Simulation summary

crystal, space group, functional, result
trigonal CdInPuCl6, #163, r2SCAN+U, conventional cell volume (18 atoms) 578.9 Å³
rhombohedral HgZnSeTe, #160, DFT-PBE, conventional cell volume (hexagonal axes) 360.5 Å³; number of formula units Z 3; volume per atom 30.04 Å³
orthorhombic InAlAsBi, #25, BLYP+D3(BJ), conventional cell volume 120.8 Å³; number of formula units Z 1
Y3Al3Si2, Cmcm, DFT-r2SCAN, conventional cell volume 689.6 Å³; number of atoms in the cell 32
rock-salt TaC, #225, DFT-PBEsol, conventional cell volume (8 atoms) 87.51 Å³
hexagonal YVN2, #194, DFT-r2SCAN, conventional cell volume 89.84 Å³; number of atoms in the cell 8
rhombohedral RhPtO2, #166, DFT-PBEsol, conventional cell volume (hexagonal axes) 139.9 Å³; number of atoms in the cell 12
tetragonal K2AgBr7, #139, DFT-HSE06, conventional cell volume (20 atoms) 735.1 Å³
Cs2Fe2O3Se, P63mc, DFT-r2SCAN, conventional cell volume 380.0 Å³; number of atoms in the cell 16
tetragonal Be2TeS, #122, HSE06+D3, conventional cell volume 275.0 Å³; number of atoms in the cell 16
MgCuBiBr, P4/mmm, PET-OMat-S (machine-learned potential), conventional cell volume 98.51 Å³; number of formula units Z 1
rhombohedral Ta2Nb3Ge, #166, DFT-r2SCAN, conventional cell volume (hexagonal axes) 320.1 Å³; number of formula units Z 3; volume per atom 17.79 Å³
tetragonal Al, #139, vdW-DF3-opt1, conventional cell volume (2 atoms) 34.37 Å³
rhombohedral BaBi3Fe3TiO12, #146, DFT-r2SCAN, "conventional cell volume (hexagonal axes, Z = 3) 760.8 Å³"
cinnabar-type HgSe, -, PET-OMat-S+D3(BJ) (machine-learned potential), conventional cell volume 155.4 Å³; number of atoms in the cell 6
AgAlSnTe4, I-4, r2SCAN+rVV10, conventional cell volume (14 atoms) 460.7 Å³
HfO2, P42/nmc, PBE+U, conventional cell volume 68.27 Å³; number of atoms in the cell 6
hexagonal CsNa2, #194, MACE-MPA-0 (machine-learned potential), conventional cell volume (12 atoms) 691.7 Å³
rhombohedral PtAuAg2, #160, HSEsol, conventional cell volume (hexagonal axes) 193.6 Å³; number of atoms in the cell 12
cubic HfAuCd2, #216, DFT (LDA), conventional cell volume 295.1 Å³; number of formula units Z 4; volume per atom 18.45 Å³
NiSnF6, R-3, r2SCAN-L, conventional cell volume (hexagonal axes) 304.9 Å³; number of formula units Z 3
monoclinic SrCuMnS3, #11, DFT-r2SCAN, conventional cell volume 237.4 Å³; number of formula units Z 2; volume per atom 19.78 Å³
orthorhombic Ni14PtAl, #38, DFT-r2SCAN, conventional cell volume 353.3 Å³; number of atoms in the cell 32
MgRuO4, P2/c, MACE-MPA-0 (machine-learned potential), conventional cell volume (Z = 2) 134.0 Å³
tetragonal Cd6SeTe5, #115, DFT-r2SCAN, conventional cell volume (Z = 1) 409.5 Å³
In2AlGaPAs3, Pmm2, DFT-PBEsol, conventional cell volume (8 atoms) 197.3 Å³; volume per atom 24.66 Å³
orthorhombic ZrAsP, #62, r2SCAN+rVV10, conventional cell volume 213.2 Å³; number of atoms in the cell 12
Ba2InNbO6, Fm-3m, DFT-r2SCAN, conventional cell volume (Z = 4) 574.0 Å³; volume per atom 14.35 Å³
tetragonal LaRu2Zn2C, #123, DFT-PBEsol, conventional cell volume (6 atoms) 92.60 Å³
hexagonal TlBaBiF6, #174, HSEsol, conventional cell volume 144.8 Å³; number of atoms in the cell 9
orthorhombic ZrTi2Pd3Zn6, #44, WC, conventional cell volume (24 atoms) 351.9 Å³; volume per atom 14.66 Å³
trigonal In2Al2N3P, #156, rMS-RPBEl, conventional cell volume (8 atoms) 120.8 Å³